Calculated properties

Task: estimate the r²SCAN result for tetragonal Mn4Ni15Sb (P4/mmm).
Answer: EFG tensor eigenvalue V_zz for Sb 4.18 ×10²¹ V/m², EFG asymmetry parameter η at the Sb site 0.00, magnitude of the Sb quadrupole coupling constant 54.9 MHz and highest-frequency Sb NQR line 16.5 MHz

Task: estimate the r2SCAN, of the electrons alone, at long wavelengths result for monoclinic CaBeSiO4 (Cc).
Answer: refractive index anisotropy (Δn) 0.013 and index of refraction 1.684

Task: estimate the r²SCAN result for Hf4BiSbAs2 (P-6m2) (remark: metallic, and in good metals electrons carry most of the heat).
Answer: Pugh's ratio B/G 1.89, compressional wave velocity 4.21 km/s, shear-wave speed c_s 2.35 km/s, Debye sound velocity v_D 2.61 km/s, characteristic Debye temperature Θ 278 K and amorphous limit of the lattice thermal conductivity 0.63 W/m-K

Task: estimate the r2SCAN+rVV10 result for P63/mcm Zr5Si3(10-10) on Fd-3m La2Hf2O7(110) (remark: this method failed a lab check: work of separation).
Answer: ideal work of separation (W_sep) 1.53 J m-2

Q: What does N12 give for tetragonal TiPt4Al3 (I4/mmm)?
A: The atomic volume is 14.6 A^3/atom.

Q: What does r²SCAN give for orthorhombic HfTiRu (Imma)?
A: The EFG tensor eigenvalue V_zz for Hf is 8.45 ×10²¹ V/m², the EFG asymmetry parameter η at the Hf site is 0.01, the magnitude of the Hf quadrupole coupling constant is 688 MHz, the highest-frequency Hf NQR line is 147 MHz, the EFG tensor eigenvalue V_zz for Ti is 2.89 ×10²¹ V/m² and the EFG asymmetry parameter η at the Ti site is 0.12.

Q: What does r²SCAN give for the (001) surface of Y2Mo3Ge4 (Pnma)?
A: The surface energy σ is 1.66 J m-2.

Task: estimate the r2SCAN+rVV10 shifted to the HSE06 gap result for monoclinic In2NbCl4F2 (C2/m).
Answer: calculated energy difference ΔE (absorption onset minus band gap) 0.11 eV, energy at which direct absorption first reaches 10 per micrometre 4.17 eV, direct absorption coefficient at 589 nm 0.00 per μm and ideal solar cell efficiency for a 0.5 μm thick absorber with direct absorption only 8.2 %

Task: estimate the PET-MAD-S 1.6 (machine-learned potential) result for tetragonal Al7N5P2 (I-4m2).
Answer: elastic stiffness constant C44 122.2 GPa, Poisson's ratio ν_H in the Hill approximation 0.268, theoretical Vickers hardness (H_v, empirical model) 12.96 GPa, longitudinal wave velocity of the polycrystalline aggregate 9.531 km/s, transverse wave speed c_T in a polycrystalline solid 5.367 km/s and θ_D from elastic constants 760.6 K

Q: What does optB86b-vdW give for orthorhombic Mo2Al (Cmcm)?
A: The mean density of states in a window of roughly ±0.2 eV centred on E_F is 0.576 states/eV per atom.

Q: What does r²SCAN give for rhombohedral Sc4Rh2CuZn (R-3m)?
A: The occupation n_3d per Zn atom is 9.9 and the centroid of the occupied Zn 3d PDOS (E_F = 0) is -7.46 eV.

Task: estimate the r²SCAN result for rhombohedral MgZrP2 (R-3m).
Answer: wavelength at the reflectance minimum 440 nm and R at the reflectance dip 28 %

Q: What does r²SCAN give for BiVSe2 (C2)?
A: The EFG tensor eigenvalue V_zz for V is 3.18 ×10²¹ V/m², the EFG asymmetry parameter η at the V site is 0.69, the magnitude of the V quadrupole coupling constant is 4.00 MHz and the highest-frequency V NQR line is 0.814 MHz.

Task: estimate the LDA result for tetragonal Mo4TaN4 (I4/m).
Answer: mean density of states in a window of roughly ±0.2 eV centred on E_F 0.329 states/eV per atom

Q: What does r2SCAN+rVV10 give for Si0.77Mg0.23O1.77 glass (remark: a learned potential made the glass)?
A: The electronic dielectric constant is 2.20 and the static relative permittivity is 4.45.

Task: estimate the r²SCAN result for monoclinic MgPd8Pt2 (C2/m).
Answer: magnetization 0.090 T and electron spin polarisation at ε_F -19 %